First-principles data

compound & space group & case & functional & min. E$_g$^dir (G0W0, r2SCAN start) [eV] & offset of the smallest direct gap above the band gap in G0W0 starting from r2SCAN [eV] \\
\hline
AcAlO$_3$ & Pm$\bar{3}$m, #221 & start: r²SCAN & G0W0@r2SCAN & 6.24 & 0.00 \\
In2SiCl6 & Fm-3m & start: r²SCAN & G0W0@r2SCAN & 5.05 & 0.85 \\
Ba$_2$BiAlS$_5$ & Pnma, #62 & start: r²SCAN & G0W0@r2SCAN & 3.93 & 0.09 \\
MgZn$_2$Te$_3$ & Cc, #9 & start: r²SCAN & G0W0@r2SCAN & 2.93 & 0.00 \\
RbIrSe$_2$ & R$\bar{3}$m, #166 & start: r²SCAN & G0W0@r2SCAN & 2.00 & 0.19 \\